Simulation summary

Formula; Space group; Functional; Work of adhesion to Mg(0001) (r2SCAN+rVV10) [J m-2]
La3Ni4P4; Immm, No. 71; r2SCAN+rVV10; 1.72